Calculated properties

1. CaMgIn (Pnma): r2SCAN hyperbolic bandwidth 0.00 eV, mean interband ε″ (800–2500 nm) 31